Simulation summary

r2SCAN+rVV10 run on La6P3Se2S (space group C2/m) finished: unit cell volume (Z = 2) = 658.1 Å³, volume per atom = 27.42 Å³